Simulation summary

Compound & Space group & System & Functional & Remark & Result \\
\hline
Bi5SiS5 & C2/m & - & LDA & - & DOS within ~0.4 eV of EF 0.353 states/eV per atom \\
HfSn2 & Fddd & - & r2SCAN & - & bare plasma frequency ωpl 5.19 eV; vF,rms 8.27 ×10⁵ m/s; product of electrical resistivity ρ and carrier mean free path λ 16.1 ×10⁻¹⁶ Ω m²; ħω_p,min 5.02 eV; maximum plasma frequency 5.38 eV; ρλ product along the best axis 14.4 ×10⁻¹⁶ Ω m² \\
PdTi2Se6 & C2/m & - & r²SCAN+rVV10 & - & unscreened plasma energy of the conduction electrons 2.28 eV; minimum Drude plasma frequency over polarization directions 0.70 eV; lowest plasmon energy 7.49 eV; solar absorptance of an opaque sample 58 %; visible transmittance T_vis at a film thickness of 10 nm 38 %; energy width ΔE of the hyperbolic window 0.19 eV \\
HfTe & P-6m2 & - & r2SCAN & - & enthalpy of formation -0.8 eV/atom \\
Ca11Fe2N10 & Cm & at a temperature of 300 K & r2SCAN & - & 50% quantile of the κL-weighted phonon frequency distribution 57 1/cm; 90% quantile of the κL-weighted phonon frequency distribution 182 1/cm \\
Sr2Pt3InGe4 & P-4m2 & - & r2SCAN & - & λ at the reflectance dip 600 nm; dip reflectivity R_dip 45 % \\
C substituting for Si at the ZrSi2(010)/Si(001) interface & - & 1.69·10¹⁴ at./cm² & HSE06 & another sort of site lies lower; a lone dopant may differ; an idealized interface; the same calculation in r2SCAN failed its lab check & change in n-type Schottky barrier height (doped − undoped) 0.13 eV \\
Y12Fe6Ga & Im-3 & - & r2SCAN & - & C11 85.1 GPa; C12 38.5 GPa; C44 30.0 GPa \\
InGa4N5 & Cm & at 6 GPa & r²SCAN+rVV10 & - & conduction-band effective mass 0.15 m_0 \\
HZO (HfZrO4) & Pc & nearest-neighbor V_Hf–Ta_Hf pair, chemically ordered alloy & PBE0 & the host may rearrange around Ta_Hf–v_Hf(0) & charge-state transition level (0/-) referenced to the VBM 2.13 eV \\
Cs2KMn3Cl9 & R3m & - & r²SCAN+U+rVV10 & - & mh (∥ ab) 5.2 m_0 \\
Rb3Tb2HoTe6 & C2/m & - & HSE06 & 4f levels left out & calculated Eg 1.9 eV \\
Co3Ni & P-6m2 & - & r2SCAN & - & enthalpy of formation 0.0 eV/atom \\
Mg3HgS4 & P-43m & n-type carriers & r²SCAN+SOC & - & maximum PF/τ at 300 K 2.0 ×10¹⁰ W/(m K² s); maximum PF/τ at 600 K 5.4 ×10¹⁰ W/(m K² s); maximum PF/τ at 900 K 12 ×10¹⁰ W/(m K² s) \\
WSi2O6(100) surface & C2/c & outermost layer 2 O, subsurface Si, from the bulk band edges & HSE06 & - & valence band maximum below the vacuum level 5.3 eV \\
1L-InSe on a MoSi2(110) electrode & - & - & r²SCAN+rVV10 with HSE06 band edges & this method failed a lab check: a barrier's change between two contacts, against spectra & n-type barrier height 0.232 eV; p-type barrier height 2.18 eV \\
CsSb2F7 & C2/c & - & evGW0 from r²SCAN & - & lowest direct quasiparticle bandgap at the evGW₀ level 7.98 eV \\
C18H13Br2Cl & C2 & - & r²SCAN+rVV10 & - & b-axis hole mass mh,b 1.6 m_0; effective mass of holes at 16° to the a-axis 21 m_0 \\
Li2CuGaAl2Ge6N12 & Pc & - & r2SCAN & - & net spin moment 0.0 μB/atom \\
fcc Au(111)/tetragonal YSi2(101) junction, lattice match 3 & - & - & r²SCAN+rVV10 & - & work of separation W_sep 2.52 J/m2; minimum interfacial distance 2.37 Å; work function difference (Au minus YSi2) 1.61 eV \\
CaAuGa & P-6m2 & - & r2SCAN & metallic, and in good metals electrons carry most of the heat & ratio of bulk to shear moduli (K/G) 1.98; longitudinal wave speed cL 3.68 km/s; shear wave velocity 2.02 km/s; average elastic wave velocity vm 2.25 km/s; Debye temperature θD 240 K; lower limit of lattice thermal conductivity 0.55 W/(m·K) \\
Fe2Zn & I4_1/amd & - & r2SCAN & - & nearest-neighbour Fe–Fe distance 2.56 Å; minimum Fe–Zn interatomic distance 2.57 Å \\
Ca2P & Fm-3m & - & r²SCAN+rVV10 & - & unscreened plasma energy of the conduction electrons 3.41 eV; lowest plasmon energy 1.18 eV; interband absorption edge 1.41 eV; width of the transparency window above the plasmon 0.24 eV; solar absorptance of an opaque sample 69 %; visible transmittance T_vis at a film thickness of 10 nm 69 % \\
YRh5Si2 & Immm & - & r2SCAN & - & minimum Rh–Si interatomic distance 2.29 Å; minimum Y–Rh interatomic distance 3.10 Å \\